First-principles data

[r2SCAN, quasi-harmonic to first order, at constant pressure, with the electrons' part, if any] intermetallic NbMnPd₆ (P4/mmm, no. 123): heat capacity at constant pressure at 300 K (r2SCAN) = 196.8 J/(mol K)